With r2SCAN, we obtain for skutterudite Os₄CeP₁₂ a B/G of 1.43, a longitudinal speed of sound of 6.75 km s⁻¹, a transverse speed of sound of 4.05 km s⁻¹, an average acoustic velocity of 4.48 km s⁻¹, a T_Debye of 535 K and a κ_min of 1.3 W/m·K.
With r2SCAN shifted to the HSE06 gap, we obtain for strontium aluminosilicate (SrAl₂Si₂O₈) (P2₁/c) a direct optical absorption onset E_onset at 1 μm⁻¹ of 7.58 eV, a calculated absorption threshold measured from the band-gap energy of 0.88 eV, a direct optical absorption onset E_onset at 10 μm⁻¹ of 8.34 eV, a direct contribution to the absorption coefficient at 589 nm of 0.00 per μm and an ideal PCE at 0.5 μm absorber thickness (direct transitions only) of 0.0 %.
With r2SCAN, we obtain for Pd₃Ca₂O₈ (C2/m) (at 300 K) a median mean free path of heat-carrying phonons of 72 nm, a median velocity of the phonons responsible for heat conduction of 3.1 km s⁻¹ and a thermal-conductivity-weighted median phonon lifetime of 19 ps.
With r2SCAN with HSE06 band edges, we obtain for S at the O position (S_O) in silver pyrotungstate (Ag₂W₂O₇) (P1̄) (site 2i at 0.17 0.51 0.7, in equilibrium with the phases into which the crystal would decompose) a formation energy (EF = Eg/2) of 6.32 eV.